[HSE06 + SOC] BiN2F5 in Immm, conduction electrons: maximum PF/τ at 300 K = 5.5 ×10¹⁰ W/(m K² s), maximum PF/τ at 600 K = 15 ×10¹⁰ W/(m K² s), maximum PF/τ at 900 K = 25 ×10¹⁰ W/(m K² s)
[r2SCAN + SOC] Tl2SiS3 in P-1, hole carriers: maximum PF/τ at 300 K = 14 ×10¹⁰ W/(m K² s), maximum PF/τ at 600 K = 31 ×10¹⁰ W/(m K² s), maximum PF/τ at 900 K = 44 ×10¹⁰ W/(m K² s)
[r2SCAN + SOC] Sr3P3N7 in P2/c, hole carriers: maximum PF/τ at 300 K = 14 ×10¹⁰ W/(m K² s), maximum PF/τ at 600 K = 25 ×10¹⁰ W/(m K² s), maximum PF/τ at 900 K = 31 ×10¹⁰ W/(m K² s)
[r2SCAN + SOC] BiGa2BO6 in C2/c, conduction electrons: maximum PF/τ at 300 K = 10 ×10¹⁰ W/(m K² s), maximum PF/τ at 600 K = 19 ×10¹⁰ W/(m K² s), maximum PF/τ at 900 K = 22 ×10¹⁰ W/(m K² s)
[HSE06 + SOC] Na2O2 in P-62m, electrons: maximum PF/τ at 300 K = 4.1 ×10¹⁰ W/(m K² s), maximum PF/τ at 600 K = 12 ×10¹⁰ W/(m K² s), maximum PF/τ at 900 K = 22 ×10¹⁰ W/(m K² s)
[HSE06 + SOC] low cristobalite (silicon(IV) oxide), conduction electrons: maximum PF/τ at 300 K = 3.1 ×10¹⁰ W/(m K² s), maximum PF/τ at 600 K = 8.5 ×10¹⁰ W/(m K² s), maximum PF/τ at 900 K = 16 ×10¹⁰ W/(m K² s)
[r2SCAN + SOC] wolframite-type gallium orthotantalate, conduction electrons: max. power factor/τ (Seebeck magnitude ≥ 100 μV/K, T = 300 K) = 14 ×10¹⁰ W/(m K² s)
[HSE06 + SOC] Sr3Ta2O8 in C2/c, conduction electrons: maximum PF/τ at 300 K = 8.9 ×10¹⁰ W/(m K² s), maximum PF/τ at 600 K = 13 ×10¹⁰ W/(m K² s), maximum PF/τ at 900 K = 14 ×10¹⁰ W/(m K² s)
[r2SCAN + SOC] Ba2Ti7O16 in R-3, hole carriers: maximum PF/τ at 300 K = 22 ×10¹⁰ W/(m K² s), maximum PF/τ at 600 K = 27 ×10¹⁰ W/(m K² s), maximum PF/τ at 900 K = 28 ×10¹⁰ W/(m K² s)
[HSE06 + SOC] IrSbS in Pca21, conduction electrons: maximum PF/τ at 300 K = 3.4 ×10¹⁰ W/(m K² s), maximum PF/τ at 600 K = 13 ×10¹⁰ W/(m K² s), maximum PF/τ at 900 K = 29 ×10¹⁰ W/(m K² s)
[HSE06 + SOC] InSb2S4F in C2/m, conduction electrons: maximum PF/τ at 300 K = 4.3 ×10¹⁰ W/(m K² s), maximum PF/τ at 600 K = 11 ×10¹⁰ W/(m K² s), maximum PF/τ at 900 K = 18 ×10¹⁰ W/(m K² s)
[HSE06 + SOC] gallium monoarsenide (GaAs) in P42/mnm, conduction electrons: maximum PF/τ at 300 K = 10 ×10¹⁰ W/(m K² s), maximum PF/τ at 600 K = 36 ×10¹⁰ W/(m K² s), maximum PF/τ at 900 K = 72 ×10¹⁰ W/(m K² s)
[r2SCAN + SOC] Li2TaNbO6 in R3, electrons: maximum PF/τ at 300 K = 33 ×10¹⁰ W/(m K² s), maximum PF/τ at 600 K = 63 ×10¹⁰ W/(m K² s), maximum PF/τ at 900 K = 73 ×10¹⁰ W/(m K² s)
[HSE06 + SOC] BaSnV2O8 in C2/m, holes: maximum PF/τ at 300 K = 10 ×10¹⁰ W/(m K² s), maximum PF/τ at 600 K = 22 ×10¹⁰ W/(m K² s), maximum PF/τ at 900 K = 28 ×10¹⁰ W/(m K² s)
[r2SCAN + SOC] calcium ethanedioate (CaC2O4) in Pmna, hole carriers (remark: The holes are so heavy that they may hop rather than move in bands, which the calculation assumes): maximum PF/τ at 300 K = 3.9 ×10¹⁰ W/(m K² s), maximum PF/τ at 600 K = 2.8 ×10¹⁰ W/(m K² s), maximum PF/τ at 900 K = 2.3 ×10¹⁰ W/(m K² s)
[HSE06 + SOC] Ga3AsTe2Se in Cm, conduction electrons: max. power factor/τ (Seebeck magnitude ≥ 100 μV/K, T = 300 K) = 7.7 ×10¹⁰ W/(m K² s)
[HSE06 + SOC] Na2CaP4O12 in P4/nbm, hole carriers: maximum PF/τ at 300 K = 4.5 ×10¹⁰ W/(m K² s), maximum PF/τ at 600 K = 7.5 ×10¹⁰ W/(m K² s)
[r2SCAN + SOC] CaLaBiTe in R3m, holes (remark: The undoped crystal's own electrons and holes change the coefficient by 10 μV/K or more up to 10¹⁹ per cm³ at 300 K, up to 10¹⁹ at 600 K and up to 10²⁰ at 900 K, and the second set's often at heavier doping and lower temperature too. Those values, of which some even have their sign reversed, hang on the gap, and on giving electrons and holes the same relaxation time. r2SCAN usually makes a gap too narrow. HSE06 gives these bands a gap of 0.14 eV): maximum PF/τ at 300 K = 3.5 ×10¹⁰ W/(m K² s), maximum PF/τ at 600 K = 11 ×10¹⁰ W/(m K² s), maximum PF/τ at 900 K = 21 ×10¹⁰ W/(m K² s)
[r2SCAN + SOC] CaZnAsF in P4/nmm, electrons: max. power factor/τ (Seebeck magnitude ≥ 100 μV/K, T = 300 K) = 3.6 ×10¹⁰ W/(m K² s), max. power factor/τ (Seebeck magnitude ≥ 100 μV/K, T = 600 K) = 14 ×10¹⁰ W/(m K² s), max. power factor/τ (Seebeck magnitude ≥ 100 μV/K, T = 900 K) = 49 ×10¹⁰ W/(m K² s)
[r2SCAN + SOC] LiBaAs in P-6m2, conduction electrons (remark: The undoped crystal's own electrons and holes change the coefficient by 10 μV/K or more up to 10¹⁸ per cm³ at 900 K, and the second set's often at heavier doping and lower temperature too. Those values hang on the gap, and on giving electrons and holes the same relaxation time. r2SCAN usually makes a gap too narrow. HSE06 gives these bands a gap of 1.20 eV): maximum PF/τ at 300 K = 29 ×10¹⁰ W/(m K² s), maximum PF/τ at 600 K = 60 ×10¹⁰ W/(m K² s), maximum PF/τ at 900 K = 85 ×10¹⁰ W/(m K² s)
[HSE06 + SOC] orthorhombic lanthanum orthoborate, conduction electrons: maximum PF/τ at 600 K = 24 ×10¹⁰ W/(m K² s), maximum PF/τ at 900 K = 29 ×10¹⁰ W/(m K² s)
[HSE06 + SOC] AgMgF3 in R-3c, hole carriers (remark: The holes are so heavy that they may hop rather than move in bands, which the calculation assumes): maximum PF/τ at 300 K = 25 ×10¹⁰ W/(m K² s), maximum PF/τ at 600 K = 26 ×10¹⁰ W/(m K² s), maximum PF/τ at 900 K = 24 ×10¹⁰ W/(m K² s)
[HSE06 + SOC] MgZn2O3 in Immm, hole carriers: maximum PF/τ at 300 K = 37 ×10¹⁰ W/(m K² s), maximum PF/τ at 600 K = 92 ×10¹⁰ W/(m K² s), maximum PF/τ at 900 K = 130 ×10¹⁰ W/(m K² s)
[HSE06 + SOC] calcium selenite (CaSeO3) in P21/c, conduction electrons: maximum PF/τ at 300 K = 8.2 ×10¹⁰ W/(m K² s), maximum PF/τ at 600 K = 20 ×10¹⁰ W/(m K² s), maximum PF/τ at 900 K = 28 ×10¹⁰ W/(m K² s)